Simulation summary

According to MACE-MPA-0 (machine-learned potential), CaAuAg3 (I4mm) (remark: without LO-TO splitting) has a highest optical phonon frequency at Γ of 152 cm^-1.
According to PBEsol+DMFT at 600 K with a fixed double counting, CrRu7Si8 (R3) (double counting: fixed, bands: pbesol, kelvin: 600) has a DMFT magnetic-ion character of the band-edge states (lesser of the two edge values, 0 if there is no gap or a broad band defines it) of 0.00 %.
At the r2SCAN level, Be2ZnCd2SSe4 (Cm) (P1 order with 50% unlike pairs) shows a volume of 21.9 Å^3/atom.
At the HSE06 + SOC level, electrons in Ba2BiInS5 (Cmc21) shows a Seebeck coefficient S at T = 300 K and doping concentration 1e+18 cm⁻³ of -569 uV/K, a Seebeck coefficient S at T = 300 K and doping concentration 1e+19 cm⁻³ of -371 uV/K, a Seebeck coefficient S at T = 300 K and doping concentration 1e+20 cm⁻³ of -178 uV/K and a Seebeck coefficient S at T = 300 K and doping concentration 1e+21 cm⁻³ of -29 uV/K.
According to r2SCAN, Ti4Ta2C5 (C2/m) has an elastic stiffness constant C44 of 190 GPa, an elastic stiffness constant C55 of 174 GPa, an elastic stiffness constant C66 of 171 GPa, an elastic stiffness constant C15 of 6.8 GPa, an elastic stiffness constant C25 of 25.3 GPa and an elastic stiffness constant C35 of 16.7 GPa.
According to r2SCAN, Li4P4O8N4H4·4H2O (P-1) has a volume of 9.5 Å^3/atom.
According to r2SCAN, Cu3GeSe2S2 (Fmm2) has a L* value of 55, a CIE a* of 2, a CIELAB b* (+ yellow, − blue) of 3 and a C*ab of 3.
At the r2SCAN level, CaPdO3 (Pnma) shows an electron density-of-states effective mass of 2.9 mₑ, an effective density of states in the conduction band at 300 K of 1.3e+20 per cm³, a splitting between the lowest and second-lowest conduction bands of 0.00 eV, a hole effective mass mh* of 2.5 mₑ, a valence-band density-of-states effective mass of 6.0 mₑ and a valence band effective density of states Nv at 300 K of 3.7e+20 per cm³.
At the r²SCAN+SOC level, Hf2Sb (I4/mmm) shows a volume of 21.6 Å^3/atom.
At the rVV10 level, LuSBr (Pmmn) shows a calculated lowest direct bandgap of 2.655 eV.
At the r2SCAN level, Ca2BN2H (Pnma) shows a square root of the a-axis mean-square displacement of N at 298 K of 0.101 angstrom, a N rms displacement from equilibrium along b, ⟨u_b²⟩^(1/2), at 298 K of 0.107 angstrom, an rms displacement of N along c at 298 K of 0.096 angstrom, a square root of the a-axis mean-square displacement of H at 298 K of 0.152 angstrom, a H rms displacement from equilibrium along b, ⟨u_b²⟩^(1/2), at 298 K of 0.155 angstrom and an rms displacement of H along c at 298 K of 0.163 angstrom.
At the r2SCAN level, TaRhGa (P-6m2) shows a heat of formation of -0.54 eV/atom.
According to PBEsol, 2H-YCuO2 ((0001)-plane biaxial strain: +1%, cell clamped out of plane) (remark: without LO-TO splitting) has a highest optical phonon frequency at Γ of 717 cm^-1.
According to r²SCAN+rVV10, the GaP(110)/LaCrO3(001) interface has an ideal work of separation of 1.49 J/m^2, a shortest interatomic distance across the interface of 1.96 angstrom and an interface dipole of 1.48 eV.
According to vdW-DF-cx, Ca3ZnAl (Cmcm) has a calculated VBM–CBM gap of 0.00 eV.
According to r2SCAN, La2ZnRuO6 (P2_1/m) has an average QTAIM charge of La of 2.16 e, an average QTAIM charge of Zn of 1.34 e, an average QTAIM charge of Ru of 1.80 e and an average QTAIM charge of O of -1.24 e.
According to r²SCAN+rVV10 and HSE06, C18H10Ca2CuO14 (P-1) has a maximum polar LO phonon wavenumber of 3751 cm^-1.
According to r2SCAN, LiCa3Si2N5 (C2/c) has a modulus of elasticity in shear of 68.6 GPa, a Young's modulus of 172 GPa, a Poisson coefficient of 0.25, a calculated density of 3.11 g/cm3, a modulus of hydrostatic compression of 110 GPa and a universal anisotropy index A^U of 0.77.
According to r²SCAN+U, MnP2O7 (P2_1) (evaluated at temperature T = 300 K) has a κ_lat of 5.2 W m⁻¹ K⁻¹, a phonon thermal conductivity of the isotopically pure crystal of 5.2 W m⁻¹ K⁻¹, a κph with boundary scattering for 100 nm grains of 3.7 W m⁻¹ K⁻¹, a lattice contribution to the thermal diffusivity of 2.4 mm²/s, a volumetric heat capacity at constant volume of 2.15 MJ/(m³ K) and a heat-capacity-weighted phonon–phonon linewidth in per cent of frequency of 1.4.
At the PBEsol level, Cr2MoVN4 (P3m1) (+1.6% equibiaxial strain in (0001)) shows a volume of 8.7 Å^3/atom.
At the HSE06 level, YHBrCl (R3m) shows a calculated band gap energy Eg of the free-standing monolayer of 5.32 eV.
According to r2SCAN, IrPdZn6 (Pmm2) has a L* value of 80, a CIE a* of 0.00, a CIELAB b* (+ yellow, − blue) of 5 and a C*ab of 5.
According to GW (G0W0@r²SCAN), AlGeO3 (P-31m) has a calculated direct band gap of 6.24 eV, a quasiparticle renormalization factor Z at the VBM of 0.81, a quasiparticle residue at the bottom of the conduction band of 0.84, a calculated Eg (with SOC) of 6.24 eV and a calculated minimum vertical band gap in the presence of SOC of 6.24 eV.
According to r²SCAN+rVV10, KLiHfTe3 (P2_1/m) has an average QTAIM charge of K of 0.81 e, an average QTAIM charge of Li of 0.86 e, an average QTAIM charge of Hf of 1.88 e and an average QTAIM charge of Te of -1.18 e.
According to r2SCAN, a (1 0 0)-oriented surface of Ca2CuFeO3S (P4/nmm) (outermost layer Ca2CuFeO3S, subsurface Ca2CuFeO3S, from the bulk band edges) has a surface ionization potential (IP) of 3.81 eV.
According to SevenNet-0 (machine-learned potential), RuPtO4 (Cmmm) has a bulk modulus K of 256 GPa.
At the r2SCAN level, Nb6FeIr (Pm-3) shows an asymptotic Curie temperature of -605 K and a width of the magnon spectrum of 202 meV.
According to MS1, Mg_In (next to 4 Sb) in ordered In0.5Al0.5P0.5Sb0.5 (R3m) (1-in-8 replacement) (remark: doubtful) has a net spin magnetisation per cell of 0.465 μ_B and a maximum atom-resolved spin moment of 0.030 μ_B.
At the HSE06 level, ordered Mg0.25Hg0.25Cd0.5S (Pmn2_1) shows a calculated direct band gap of 2.31 eV.
At the r2SCAN level, TaMnNiPt (Pmmm) (remark: metallic, and in good metals electrons carry most of the heat) shows a Pugh ratio (K/G) of 1.85, a longitudinal wave velocity of 4.99 km/s, a transverse wave speed cT of 2.80 km/s, an average acoustic velocity of 3.11 km/s, a Debye temp. of 386 K and a κph,min of 1.0 W m⁻¹ K⁻¹.
At the r²SCAN+U+rVV10 level, Mn2AuBr8 (C2/m) shows a Mn 3d projected DOS at the Fermi level (states/eV per Mn atom) of 0.28, an Au 5d projected DOS at the Fermi level (states/eV per Au atom) of 0.018 and a Br 4p projected DOS at the Fermi level (states/eV per Br atom) of 0.23.
At the r2SCAN level, Ta4AlC3 (P6_3/mmc) (remark: metallic, and in good metals electrons carry most of the heat) shows a κe (Wiedemann–Franz, 300 K) of 15 W m⁻¹ K⁻¹, a Pugh ratio (K/G) of 1.55, a longitudinal wave velocity of 6.02 km/s, a transverse wave speed cT of 3.54 km/s, an average acoustic velocity of 3.93 km/s, a Debye temp. of 500 K and a κph,min of 1.3 W m⁻¹ K⁻¹. Experimentally, Ta4AlC3 (P63/mmc) has a transverse speed of sound of 3150 m/s (β).